First-principles data

Au3Sb (Pmmn) by DFT (r2SCAN) => cell volume V 164.3 Å³, number of formula units Z 2, volume per atom 20.54 Å³
Ho2SeS2 (C2) by DFT (r2SCAN) => cell volume V (20 atoms) 518.8 Å³
CaIn2O2 (P-3m1) by DFT (r2SCAN) => cell volume V 97.20 Å³, number of formula units Z 1, volume per atom 19.44 Å³
ScTiNi2Sn2 (R3m) by DFT (r2SCAN) => cell volume V (hexagonal axes) 327.1 Å³, number of atoms in the cell 18
GdMg (P4/mmm) by r²SCAN+rVV10 => cell volume V 55.82 Å³, number of atoms in the cell 2
Lu4C3 (I-43d) by HISS => cell volume V 440.9 Å³, number of atoms in the cell 28
Li6AsBi (Amm2) by DFT-LDA => cell volume V 279.3 Å³, number of formula units Z 2, volume per atom 17.46 Å³
MnAg7AuCu2 (Cm) by DFT (PBEsol) => cell volume V (Z = 2) 342.4 Å³
HfPbO4 (P-4m2) by DFT (r2SCAN) => cell volume V 72.13 Å³, number of atoms in the cell 6
MgPdCuSi (F-43m) by DFT (PBEsol) => cell volume V (16 atoms) 219.5 Å³
Cd5Se4Te (I-4m2) by PET-OMat-S+D3(BJ) (machine-learned potential) => cell volume V 596.9 Å³, number of formula units Z 2
MgCdZn2O4 (R3m) by DFT (r2SCAN) => cell volume V (hexagonal axes) 308.0 Å³, number of atoms in the cell 24
RaAcGe3 (I-42d) by hybrid DFT (HSE06) => cell volume V 1257 Å³, number of formula units Z 8
Ta2Mn2Ir3Rh (Fmmm) by DFT (PBEsol) => cell volume V (32 atoms) 450.0 Å³
BaTa2Se6 (P-31m) by HSE12s => cell volume V 271.7 Å³, number of formula units Z 1, volume per atom 30.19 Å³
Na2Cu(SO4)2 (P-1) by r²SCAN+U+rVV10 => cell volume V (13 atoms) 164.7 Å³